First-principles data

At the r2SCAN+rVV10 and r2SCAN level, Hg3BeTe4 in P-43m shows a largest harvesting figure of 0.07 GPa.